Computed values

| compound | symmetry | case | method | remark | result | observed |
|---|---|---|---|---|---|---|
| cesium rubidium potassium chloride CsRbK₄Cl₆ | No. 12 | - | LDA | - | volume per atom 30 A^3/atom | - |
| Ga₅Al₂PAs₆ | No. 160 | - | PBEsol | - | computed Eg 0.8 eV | - |
| TaVW14 | Cmmm | - | r2SCAN | - | ρλ figure of merit along the worst transport axis 11.3 ×10⁻¹⁶ Ω m² | - |
| CoNiAs | P4/nmm | - | r2SCAN | - | ρλ figure of merit along the worst transport axis 29.4 ×10⁻¹⁶ Ω m² | - |
| Ni₄Cu intermetallic | No. 87 | (110) facet, 3.9-Å-thick slab | PBEsol | - | average nearest-neighbor distance ⟨dNN⟩ 2.345 Å; distance between the top and bottom atomic planes of the slab 2.857 Å; shortest interatomic contact 2.333 Å | - |
| titanium osmium phosphide TiOsP | No. 189 | - | r2SCAN | - | computed Eg 0.0 eV | band gap = 0 eV (C22 (Fe2P type), a metal, no gap) |
| CoSbS₃ | No. 62 | Sb antisite on the Co site | r2SCAN with HSE06 band edges | further charges may be stable | no-phonon line energy for hole trapping by the defect in charge state +1 0.59 eV; Franck-Condon shift dFC for capture of a hole by a center of charge +1 0.16 eV; mean energy of the phonons coupled to hole capture by a centre of charge +1 29 meV; Huang–Rhys factor S (lower bound, hole capture, q = +1) 5.3; classical hole capture barrier (q = +1) 0.30 eV; emission maximum assuming radiative hole capture by a center of charge +1 0.43 eV | - |
| hafnium zirconium nitride Hf₂ZrN₂ | No. 160 | - | TPSS | doubtful: it includes the strain energy of another functional's geometry | formation energy -1.5 eV/atom | - |
| AlBN₂ | No. 160 | ε_[0001] = +0.75%, uniaxial | r2SCAN | - | frequency of the lowest Γ-point optical mode (negative values denote imaginary frequencies) 167.9 1/cm; average κL at 300 K 33.89 W/m·K; phonon thermal conductivity perpendicular to the c-axis at 300 K 36.00 W/m·K; orientation-averaged phonon thermal conductivity at 300 K for isotopically pure material 34.44 W/m·K | - |
| rubidium yttrium chloride Rb₂YCl₅ | No. 62 | - | r2SCAN+rVV10 | - | NN Y–Cl separation 2.65 Å; NN Rb–Cl separation 3.21 Å | - |
| bismuth gallium telluride BiGaTe | No. 6 | - | r2SCAN and r2SCAN+rVV10 | signs depend on the cell's orientation | purely electronic Pockels coefficient r33 -0.64 pm/V; purely electronic Pockels coefficient r11 -2.00 pm/V; purely electronic Pockels coefficient r62 1.77 pm/V; purely electronic Pockels coefficient r21 1.31 pm/V; purely electronic Pockels coefficient r51 -0.88 pm/V; purely electronic Pockels coefficient r53 0.40 pm/V | - |
| La3Pd6Sn5 | Pmmn | - | r2SCAN | - | Fermi-level density of states 0.48 per eV per atom | - |